First-principles data

orthorhombic Al2SnO4 (aluminum tin oxide) (space group Ama2, No. 40) by r2SCAN → static relative permittivity 11